First-principles data

Formula, Symmetry, Method, "μ_e (AMSET, 600 K) [cm²/(V s)]", Peak n-type thermoelectric power factor S²σ at 600 K from AMSET [μW/(cm K²)], Seebeck coefficient calculated with AMSET at 600 K and an electron concentration of 10¹⁹ cm⁻³ [μV/K], Maximum n-type thermoelectric figure of merit at 600 K for an assumed κ_L, "μ_e (AMSET, 600 K, second-best axis) [cm²/(V s)]", Electron POP scattering rate at 600 K (undoped crystal) [per ps]
MgSnAsP, "I2₁2₁2₁, orthorhombic", "AMSET without the carriers' screening of phonons (r²SCAN's bands fitted to HSE06's, with spin-orbit coupling)", 399, 7.7, -154, 0.36, 377, 25.8
K₂SO₃, "P3̄m1, trigonal", "AMSET without the carriers' screening of phonons (r²SCAN's bands fitted to HSE06's, with spin-orbit coupling)", 0.0, 1.0, -545, 0.06, 0.0, 1831.5